Simulation summary

Calculations on Mn2UNpO8 [Cmmm] with r²SCAN+U shifted to the HSE06 gap yield a refractive index in the long-wavelength limit of 2.54, a high-frequency relative permittivity of 6.45, an index of refraction at 589 nm of 2.56, a long-wavelength birefringence of 0.069, a 589 nm birefringence of 1.780 and an absorption threshold for vertical transitions at α = 1 μm⁻¹ of 1.37 eV. Calculations on LiMg2Rh [Fm-3m] with DFT-r2SCAN yield an imaginary part of the interband dielectric function at 3 eV of 9.0 and an imaginary part of the interband dielectric function at 5 eV of 2.3. Calculations on Ag2AlBS4 [I-4] (-1.5% (001) biaxial strain) with optB88-vdW yield a strain-induced change in total energy of 1.946 meV/atom and a mean in-plane stress (negative in compression) of -1.096 GPa. Calculations on Cs2Er2NpSe6 [C2/m] with r²SCAN+rVV10 shifted to the HSE06 gap (remark: 4f levels left out) yield a calculated absorption edge offset above E_g of 0.31 eV, an absorption threshold for vertical transitions at α = 10 μm⁻¹ of 3.16 eV, a direct contribution to the absorption coefficient at 589 nm of 0.00 per μm and a maximum theoretical PV efficiency for a 0.5-micrometer-thick absorber (direct absorption only) of 7.8 %. With r²SCAN+rVV10, we obtain for Co(CH4N2S)2(SCN)2 [P-1] a mean Co spin magnetic moment including the spin polarization it induces of 3 Bohr magnetons. Calculations on Cs3Tl2GaO6 [C2/m] (+0.75% (010) biaxial strain) with HLE16 (remark: doubtful) yield a harmonic mean of the directional hole effective masses of 2.981 m₀. With SevenNet-l3i5 (machine-learned potential), we obtain for ScGa2AlN4 [Pmm2] (+3% strain along [100], no Poisson relaxation) a strain-induced change in total energy of 9.773 meV/atom and an applied uniaxial stress (σ > 0 for tension) of 8.374 GPa. With r²SCAN+rVV10 with HSE06 band edges, we obtain for Se vacancy in In6Se7 [P21/m] (site 2e at 0.16 0.25 0.49, in the growth that favours it most) (remark: further charges may be stable) a defect formation enthalpy with the Fermi energy at midgap of 1.19 eV. Calculations on interstitial Al in Hf2ON2 [P1] with the study of a defect (r²SCAN, against HSE06's band edges) yield an E_form (mid-gap Fermi level, growth conditions favoring the defect) of 2.19 eV and a ΔE_f of the interstitial (E_F at mid-gap, μ of the pure element) of 0.49 eV. With DFT-r2SCAN, we obtain for 119Sn Mössbauer spectroscopy of SrCuAu4Sn2 [R-3m] a tin isomer shift referenced to SnO2 or CaSnO3 of 2.03 mm/s, a ΔE_Q(Sn) of -0.28 mm/s, a principal EFG component V_zz at the Sn site of 3.36 ×10²¹ V/m² and a Sn-site field-gradient asymmetry parameter of 0.00. With DFT-r2SCAN, we obtain for Sc3CoAg2 [Cmmm] an elastic tensor component C11 of 144 GPa, an elastic tensor component C12 of 60.6 GPa, an elastic tensor component C13 of 70.5 GPa, an elastic tensor component C22 of 141 GPa, an elastic tensor component C23 of 72.0 GPa and an elastic tensor component C33 of 126 GPa. Calculations on La2YGa [P4/mmm] with DFT-r2SCAN yield a formation energy per atom of -0.3 eV atom⁻¹.